First-principles data

formula & space group & functional & refractive index in HSE06 & birefringence in HSE06 \\
\hline
cesium lithium zirconium sulfide (CsLiZrS$_{3}$) & #63 & HSE06, on the structure from HSEsol, of the electrons alone, at long wavelengths & 2.323 & 0.445 \\